Calculated properties

According to HSE06, Pb2BiVO6 (Cmc21) has a calculated smallest direct gap of 3.99 eV.
At the r²SCAN level, intermetallic LiTc2Rh3 (No. 187) shows a net spin moment of 0.00 Bohr magnetons per atom.
At the r2SCAN+U level, Li2CoSiO4 (No. 1) shows a mass density of 3.35 g/cm^3 and a ΔE vs. competing phases of 17 meV per atom.
According to r²SCAN, CaPbTeO6 (No. 102) has a net spin moment of 0.00 Bohr magnetons per atom.
According to PBE, zincblende ZnS (biaxial ε_∥ = -1.5%, (001) plane) has an orientationally averaged effective hole mass (harmonic average) of 0.373 m0, an E_strain of 2.274 meV per atom and a mean in-plane stress σ_∥ (positive = tensile) of -1.375 GPa. In experiments on unstrained ZnS (zincblende, F-43m), the hole mass is 0.59 m_e (300 K).
At the r2SCAN+U level, K3U4O12 (C2/m) shows a mass density of 5.82 g/cm^3 and a ΔE vs. competing phases of 55 meV per atom.
At the PBE level, KAuGeH (No. 156) shows a V/N of 22.3 Å3/atom.
According to spin-polarised G0W0@HSE06, chromium oxide (CrO) (No. 12) (start: HSE06) has an energy of the lowest unoccupied d state relative to the CBM (G0W0 on HSE06) of 0.19 eV.